According to r2SCAN meta-GGA, Y2CuAgSe4 (Pm, monoclinic) (-2.4% biaxial strain in the (001) plane) (remark: doubtful) has a mean electron mass of 0.73 m_e.